DFT results

MoW<sub>3</sub>O<sub>12</sub> in No. 107 (+2.4% uniaxial strain parallel to [100]) was studied in TASK, where its theoretical E<sub>g</sub> (direct) equals 1.002 eV. Al<sub>2</sub>SrC<sub>2</sub> in No. 164 was studied in DFT-PBEsol, where its theoretical E<sub>g</sub> (direct) equals 1.266 eV. Within DFT-HSE06, Mg<sub>3</sub>PBr<sub>3</sub> in No. 221 is found to have a theoretical E<sub>g</sub> (direct) of 2.403 eV, a directional harmonic mean hole mass ⟨1/m<sub>h</sub>*⟩⁻¹ of 0.540 m0, a polycrystalline shear modulus in the Voigt-Reuss-Hill approximation of 33.83 GPa, an isotropic Young's modulus in the Voigt–Reuss–Hill (VRH) scheme of 83.06 GPa, a single-crystal elastic constant C11 of 97.40 GPa and a single-crystal elastic constant C12 of 27.54 GPa. C2N2S in Pbca (+3% biaxial strain in the (100) plane, other dimensions held) was studied in RS-DDH, where its theoretical E<sub>g</sub> (direct) equals 6.863 eV.